At the rev-vdW-DF2 level, In2Hg3S6 (space group P3m1, trigonal) shows a conventional cell volume (11 atoms) of 279.1 Å³.

At the MACE-MPA-0 (machine-learned potential) level, MgCa2S3 (space group Immm, orthorhombic) shows a conventional cell volume of 258.6 Å³, a number of atoms in the cell of 12 and a volume per atom of 21.55 Å³.

At the DFT-PBEsol level, Ca12N4As3P (space group Pm) shows a conventional cell volume of 414.5 Å³, a number of formula units Z of 1 and a volume per atom of 20.73 Å³.

According to DFT-r2SCAN, CsYZnSe3 (space group Cmcm) has a conventional cell volume of 733.0 Å³ and a number of atoms in the cell of 24.

According to MACE-MPA-0+D3(BJ) (machine-learned potential), Zn6S3SeTe2 (space group P3m1, trigonal) has a conventional cell volume (12 atoms) of 274.1 Å³ and a volume per atom of 22.84 Å³.

At the DFT-r2SCAN level, Al2YLaO6 (space group Pbcm, orthorhombic) shows a conventional cell volume (40 atoms) of 422.8 Å³.

According to r2SCAN+rVV10, Sn4TiO10 (space group P-42_1m, tetragonal) has a conventional cell volume (30 atoms) of 350.1 Å³.

At the DFT-r2SCAN level, Zn4RbSbAs2 (space group R-3m, rhombohedral) shows a conventional cell volume (hexagonal axes) of 578.2 Å³ and a number of formula units Z of 3.

According to DFT-r2SCAN, half-Heusler titanium cobalt antimonide has a conventional cell volume of 200.5 Å³ and a number of atoms in the cell of 12.

According to DFT-r2SCAN, ReTaN (space group P4/nmm, tetragonal) has a conventional cell volume of 72.42 Å³ and a number of atoms in the cell of 6.

At the SevenNet-l3i5 (machine-learned potential) level, strontium zirconium oxide (space group Amm2, orthorhombic) shows a conventional cell volume (10 atoms) of 148.8 Å³ and a volume per atom of 14.88 Å³.

According to r2SCAN+D3(BJ), monoclinic NbTe2 (space group C2/m) has a conventional cell volume of 473.5 Å³ and a number of formula units Z of 6.

At the r2SCAN+rVV10 level, Na2CsSbBr6 (space group R3, rhombohedral) shows a conventional cell volume (hexagonal axes) of 1009 Å³ and a number of formula units Z of 3.

According to DFT-r2SCAN, CuCe2LiO2Te2 (space group P-4m2, tetragonal) has a conventional cell volume of 163.4 Å³ and a number of formula units Z of 1.

At the r2SCAN+rVV10 level, Bi2ZnZrO6 (space group P21) shows a conventional cell volume of 274.2 Å³ and a number of formula units Z of 2.

At the SG4 level, Ir3BaB2 (space group P6/mmm, hexagonal) shows a conventional cell volume of 83.77 Å³ and a number of atoms in the cell of 6.

At the r2SCANh level, Be2ZnLi2Se4 (space group I-42m, tetragonal) shows a conventional cell volume (18 atoms) of 330.7 Å³ and a volume per atom of 18.37 Å³.

According to DFT-PBE, YAlB2O6 (space group R-3, rhombohedral) has a conventional cell volume (hexagonal axes) of 299.4 Å³ and a number of formula units Z of 3.

At the DFT-PBE level, NiCaBN (space group P4/nmm, tetragonal) shows a conventional cell volume (8 atoms) of 95.12 Å³.

According to DFT-r2SCAN, MnCs3Cl5 (space group I4/mcm, tetragonal) has a conventional cell volume (Z = 4) of 1270 Å³ and a volume per atom of 35.29 Å³.

According to DFT-PBEsol, Ca2In (space group Pnma) has a conventional cell volume of 370.1 Å³ and a number of atoms in the cell of 12.

At the r2SCAN+rVV10 level, FrBaP (space group R-3m) shows a conventional cell volume (hexagonal axes, Z = 6) of 786.6 Å³.

According to DFT (LDA), boron nitride (space group F-43m, cubic) has a conventional cell volume (Z = 4) of 45.84 Å³ and a volume per atom of 5.729 Å³.

At the DFT-r2SCAN level, Zn2Pd4Y3 (space group C2/m, monoclinic) shows a conventional cell volume (Z = 2) of 357.7 Å³.